DFT results

Fe2NiSi in #216 was studied in DFT (r2SCAN) (remark: without LO-TO splitting), where its ω_max(Γ) equals 326 cm⁻¹.
Within DFT (r2SCAN), Sr2Rh5Bi4 in #69 is found to have a size of the Bi NMR quadrupolar coupling C_Q of 415 MHz and a highest zero-field quadrupole resonance frequency of the Bi nuclei of 67.3 MHz.
F on S's site in ZnSc2S4 in Fd-3m was studied in r2SCAN with HSE06 band edges, where its donor level (+/0) above E_v equals 1.55 eV and its donor level (+/0) below E_c equals 0.02 eV.
NaLa7Bi7IO32 in #3 was studied in DFT (r2SCAN), where its total magnetic moment per atom equals 0.0 μ_B/atom.
Within DFT (r2SCAN), Hf2Ru5AlB2 in P4/mbm is found to have a L* (CIELAB colour) of 72, a CIE 1976 a* coordinate of -1, a b* (CIELAB color) of -3 and a colour coordinate C* (CIELAB) of 3.
CrZn8 in I4/mmm was studied in DFT (r2SCAN), where its shortest Zn–Zn bond length equals 2.68 Å and its shortest Cr–Zn bond length equals 2.73 Å.
Sr3Co2TiO9 in C2 was studied in r2SCAN+U, where its ⟨V_Bader⟩(Sr) equals 15.2 Å3, its ⟨V_Bader⟩(Co) equals 6.9 Å3, its ⟨V_Bader⟩(Ti) equals 6.7 Å3 and its ⟨V_Bader⟩(O) equals 12.0 Å3.
Within r2SCAN+U shifted to the HSE06 gap, NiTi4(PO4)6 in #148 is found to have a refractive index perpendicular to the c axis at 589 nm of 1.89 and a RI at 589 nm (along c) of 1.87.
Within DFT (r2SCAN), YSc3Fe8 in R3m is found to have a number of electrons in occupied 4d states per Y atom of 2.5, a centroid of the occupied Y 4d PDOS (E_F = 0) of -1.81 eV, a number of electrons in occupied 3d states per Sc atom of 2.0, a centroid of the occupied Sc 3d PDOS (E_F = 0) of -1.37 eV, a number of electrons in occupied 3d states per Fe atom of 6.8 and a centroid of the occupied Fe 3d PDOS (E_F = 0) of -1.97 eV.
Within r2SCAN + SOC, CaPtGe2 in #71 (remark: The undoped crystal's own electrons and holes change the coefficient by 10 μV/K or more up to 10²¹ per cm³ at 300 K, up to 10²¹ at 600 K and up to 10²¹ at 900 K, and the second set's often at heavier doping and lower temperature too. Those values, of which some even have their sign reversed, hang on the overlap, and on giving electrons and holes the same relaxation time. HSE06 gives these bands no gap) is found to have an intrinsic σ/τ at room temperature of 250 ×10¹⁸ per Ω m s, an intrinsic σ/τ at 600 K of 240 ×10¹⁸ per Ω m s and an intrinsic σ/τ at 900 K of 240 ×10¹⁸ per Ω m s.
Zr2Ni6Zn in #164 was studied in DFT (r2SCAN), where its average QTAIM charge of Zr equals 1.64 e, its average QTAIM charge of Ni equals -0.53 e and its average QTAIM charge of Zn equals -0.10 e.
Within MACE-MPA-0 (machine-learned potential), VRh2Ga in #139 is found to have a bulk modulus K of 198 GPa.
aluminum arsenide (AlAs) was studied in G0W0 with the Wannier-Mott model (from r2SCAN) (remark: estimated for the indirect exciton, with the direct one at 3.23 eV, and with the binding by the Wannier-Mott model), where its calculated G0W0+BSE optical gap equals 2.42 eV. In experiments on it, the band gap is 2.15 eV (zincblende, 298 K).
Within r2SCAN+U shifted to the HSE06 gap, YCoTeO6 in #163 is found to have a long-wavelength limit of the optical refractive index n_∞ of 1.99, an ε_inf of 3.96, a n at 589 nm of 2.03, a long-wavelength refractive-index anisotropy of 0.087, a Δn(589 nm) of 0.098 and a V_d of 33.
AgMn2InSe4 in #121 was studied in r2SCAN+rVV10, where its calculated band-gap energy equals 1.5 eV.
Hg2CdGa2Sn6I14Br2Cl8 in #2 was studied in HSE06+D3, where its V/N equals 34 A^3/atom.
Within DFT (r2SCAN), a (0001)-oriented surface of Sr14Al8Ge3 in #148 (terminated by a half layer of Sr, with Al beneath) is found to have a surface energy of 0.6 J/m2.
TiAsTe in #71 was studied in DFT (r2SCAN), where its superconducting Tc (mu* = 0.10) equals 0.00 K and its superconducting Tc (mu* = 0.16) equals 0.00 K.
Sc2GeTe in #194 was studied in DFT (r2SCAN), where its elastic stiffness constant C11 equals 125 GPa, its elastic stiffness constant C12 equals 44.7 GPa, its elastic stiffness constant C13 equals 48.3 GPa, its elastic stiffness constant C33 equals 128 GPa and its elastic stiffness constant C44 equals 58.7 GPa.
Ruthenium-99 Mössbauer spectra of La2Ru4Ge3P in #99 was studied in DFT (r2SCAN), where its mean isomer shift δ with respect to metallic ruthenium equals -0.45 mm/s.
Within DFT (r2SCAN), Nd2BiO2 in I4/mmm is found to have a mass per unit volume of 7.83 g/cm^3, a formation energy ΔE_cp relative to the most competing phases of -89 meV atom⁻¹ and an electronic DOS g(E_F) of 0.14 per eV per atom.
Within DFT (r2SCAN), MgNi4Sn5 in #12 is found to have a V_zz(Mg) of 2.04 ×10²¹ V/m², a magnesium electric field gradient (EFG) asymmetry parameter of 0.19, a size of the Mg NMR quadrupolar coupling C_Q of 9.81 MHz and a highest zero-field quadrupole resonance frequency of the Mg nuclei of 2.92 MHz.
Ba3ThTe7 in #44 was studied in r2SCAN+rVV10, where its hull distance equals 27 meV atom⁻¹, its energy of cohesion equals 4.34 eV per atom, its mass per unit volume equals 6.05 g/cm^3 and its SOC-corrected formation energy equals -1.555 eV per atom.
amorphous Al0.8Zn0.2O1.4 on 4H-SiC was studied in r2SCAN with hybrid band edges (remark: a learned potential made the glass; this method failed a lab check: barrier for electrons), where its electron barrier height equals 0.254 eV.